Simulation summary

rhombohedral MgZnPbMnO₆ (No. 146) / PET-OMat-S (machine-learned potential) / unit cell volume (hexagonal axes): 340.6 Å³ / number of atoms in the cell: 30
cubic spinel Zn₂GeO₄ (No. 227) / PBEsol / unit cell volume: 578.9 Å³ / number of formula units Z: 8
AgAlSTe (R3m) / PBEsol / unit cell volume (hexagonal axes, 12 atoms): 242.8 Å³
tetradymite Bi₂Te₂S / vdW-DF3-opt2 / unit cell volume (hexagonal axes): 473.6 Å³ / number of atoms in the cell: 15
orthorhombic CoSnSi₂ (No. 59) / r2SCAN / unit cell volume (80 atoms): 1292 Å³
cubic MgRhPdZn (No. 216) / WC / unit cell volume (Z = 4): 225.4 Å³
monoclinic LuMgTiH₇ (No. 6) / r2SCAN+rVV10 / unit cell volume: 679.2 Å³ / number of atoms in the cell: 80
rhombohedral Ir₃SnPb₂ (No. 155) / HSE12s / unit cell volume (hexagonal axes, 36 atoms): 721.6 Å³
monoclinic Ca₃WO₆ (No. 14) / PET-OMATPES (a learned potential that was trained on r2SCAN), at its own relaxed structure and not DFT's / unit cell volume: 259.0 Å³ / number of formula units Z: 2
monoclinic K₃NaLi₂(BO₃)₂ (No. 5) / PBE / unit cell volume: 381.6 Å³ / number of formula units Z: 2
monoclinic LaInGe (No. 12) / r2SCAN / unit cell volume (12 atoms): 309.8 Å³ / volume per atom: 25.82 Å³
CaIrO3-type NaZnF₃ / PBEsol / unit cell volume: 228.6 Å³ / number of atoms in the cell: 20 / volume per atom: 11.43 Å³